Calculated properties

Calculations on Sn2AlInSr3 (Imm2, No. 44) with DFT-r2SCAN (remark: metallic, and in good metals electrons carry most of the heat) yield a Pugh ratio (K/G) of 1.44, a longitudinal speed of sound of 3.98 km s⁻¹, a shear sound velocity of 2.39 km s⁻¹, an average speed of sound of 2.64 km s⁻¹, a Debye temperature of 246 K and a minimal lattice thermal conductivity (k_min) of 0.47 W m⁻¹ K⁻¹.

With BEEF-vdW, we obtain for FeCaBa2O6 (Fm-3m, No. 225) a total magnetic moment per atom of 0.40 μ_B/atom.

Calculations on GaPt3La2 (Fmmm, No. 69) with DFT-r2SCAN yield an electric field gradient Vzz at Ga of 13.7 ×10²¹ V/m², a ηQ(Ga) of 0.12, a magnitude of the Ga quadrupole coupling constant of 56.7 MHz and a highest-frequency Ga NQR line of 28.4 MHz.

With r2SCAN and r2SCAN+rVV10, we obtain for Bi2BaF12 (P1, No. 1) a n for E ∥ (θ = 80° from z, φ = −175° from x) of 1.541, a n for E ∥ (θ = 85° from z, φ = 94° from x) of 1.559 and a n for E ∥ (θ = 11° from z, φ = −25° from x) of 1.569.

With DFT-r2SCAN, we obtain for BaAg2MnTe4 (I222) a DOS near EF (about ±0.2 eV) of 0.492 states/eV per atom, a spin polarisation near the Fermi level of 39.33 % and a maximum local spin moment of 4.135 μB.

Calculations on Ge15As21Te49Se15 glass with r2SCAN+rVV10 (remark: a learned potential made the glass) yield a constant-volume specific heat (harmonic approximation, 100 K) of 0.188 J g⁻¹ K⁻¹, a constant-volume specific heat (harmonic approximation, 150 K) of 0.215 J g⁻¹ K⁻¹, a constant-volume specific heat (harmonic approximation, 200 K) of 0.228 J g⁻¹ K⁻¹, a constant-volume specific heat (harmonic approximation, 250 K) of 0.234 J g⁻¹ K⁻¹, a constant-volume specific heat (harmonic approximation, 300 K) of 0.238 J g⁻¹ K⁻¹ and a constant-volume specific heat (harmonic approximation, 400 K) of 0.242 J g⁻¹ K⁻¹.

With r2SCAN+rVV10, we obtain for the (10-10) surface of PdNi5 (P-3m1) (8.8 Å film) a work function Φ of 4.70 eV.

Calculations on the nitrogen interstitial (N_i) in La18.18Hf18.18O63.64 glass (averaged over sites, EF = E_VBM, relative to N2 molecules) with DFT-HSE06 (remark: this method failed its lab check; a learned potential made the glass) yield a defect formation energy (q = +1) of 0.88 eV, a defect formation energy (q = 0) of 3.28 eV, a defect formation energy (q = -1) of 5.78 eV, a defect formation energy (q = -2) of 9.06 eV and a defect formation energy (q = -3) of 11.46 eV.

Calculations on Ta2Ag3K3Se8 (C2/c, No. 15) with r2SCAN+rVV10 yield a 46 component of the elastic stiffness tensor in Voigt notation of 2.0 GPa.

With DFT-r2SCAN, we obtain for GaTaY (P4/nmm, No. 129) a mean atomic volume of 21.8 A^3/atom.

Calculations on WInLaO6 (P-31c, No. 163) with DFT-r2SCAN yield an ε(0) of 39.2.

With r2SCAN+rVV10 with HSE06 band edges, we obtain for Li on Cd's site in chalcopyrite CdSnAs2 (I-42d) (in the growth that favours it most) an energy of defect formation with the Fermi level at the gap centre of 0.51 eV.

With DFT-PBEsol, we obtain for MnAl (Imma) (spins ferromagnetic) a mean atomic volume of 12.3 A^3/atom.

With DFT-r2SCAN, we obtain for Sc2CaO4 (Cmcm, No. 63) a dimensionless Fröhlich coupling strength for electrons of 2.49, an e⁻ polaron binding energy of 198 meV, an e⁻ polaron eff. mass of 1.5 m₀, a Fröhlich electron-phonon coupling parameter for holes of 4.04, a hole polaron stabilization energy of 337 meV and an averaged LO-phonon energy ELO of 77 meV.

With DFT-r2SCAN, we obtain for Y2SiO7C (P-1, No. 2) an rms vibrational amplitude of yttrium along a single axis at T = 298 K of 0.068 Å, an rms vibrational amplitude of silicon along a single axis at T = 298 K of 0.060 Å, an rms vibrational amplitude of carbon along a single axis at T = 298 K of 0.070 Å and an rms vibrational amplitude of oxygen along a single axis at T = 298 K of 0.083 Å.

With r2SCAN+rVV10, we obtain for Hg2BrF3 (C2/m) an E_above_hull of 15 meV per atom, an atomization energy per atom of 2.30 eV/atom, a mass density of 8.40 g/cm^3 and a SOC-corrected formation energy of -1.349 eV/atom.